Computed values

## ZnAlPS [R3m]
r2SCAN+rVV10, quasi-harmonic to first order, at constant pressure, with the electrons' part, if any results
heat capacity at constant pressure at 300 K by r2SCAN: 86.0 J/(mol K)

## MgSiAs2 [Pna2_1]
r2SCAN, quasi-harmonic to first order, at constant pressure, with the electrons' part, if any results
heat capacity at constant pressure at 300 K by r2SCAN: 89.2 J/(mol K)